Rb$_2$NaZn$_2$H$_5$C$_4$O$_{14}$ in P2$_1$/c
functional: r2SCAN+rVV10
average QTAIM atomic volume of Rb: 24.0 Å^3
average QTAIM atomic volume of Na: 8.3 Å^3
average QTAIM atomic volume of Zn: 9.8 Å^3
average QTAIM atomic volume of H: 1.4 Å^3
average QTAIM atomic volume of C: 3.1 Å^3
average QTAIM atomic volume of O: 14.9 Å^3

Tl$_3$La$_3$S$_3$TeSe$_2$ in Cm
functional: TM
mean atomic volume: 30.9 Å³/atom

4H-silicon carbide, (Ga$_{Si}$ + Ga$_{Si}$) complex
functional: r2SCAN meta-GGA
charge-state transition level (0/−) referenced to the VBM: 0.18 eV
charge-state transition level (−/2−) referenced to the VBM: 0.74 eV

hexagonal WSe$_2$(0001)/trigonal HfS$_2$(0001) interface
functional: r2SCAN+rVV10 with HSE06 band edges
valence-band offset (film minus the substrate): 1.72 eV
conduction-band offset (film minus the substrate): 1.29 eV